Computed values

- TaLiTe2 in P63/mmc: DFT-PBEsol unit cell volume 175.8 Å³, number of atoms in the cell 8
- KBaBi in F-43m: DFT-r2SCAN cell volume 585.6 Å³, number of atoms in the cell 12, volume per atom 48.80 Å³
- K2YBiS4 in P2/m: DFT (LDA) cell volume V 198.3 Å³, number of atoms in the cell 8, volume per atom 24.78 Å³
- SnAl2ZnAs4 in I-42m: HSE06+D3 unit cell volume (Z = 2) 371.2 Å³
- Ag2LiAsO4 in P-42c: DFT-r2SCAN conventional cell volume 212.5 Å³, number of formula units Z 2, volume per atom 13.28 Å³
- NiTaSi in P-62m: mBEEF conventional cell volume (9 atoms) 117.4 Å³
- ordered Hf0.5Zr0.5S2 in Cmmm: DFT-PBEsol cell volume V 269.1 Å³, number of atoms in the cell 12
- orthorhombic NbKO3: r2SCAN+rVV10 unit cell volume (Z = 2) 128.6 Å³, volume per atom 12.86 Å³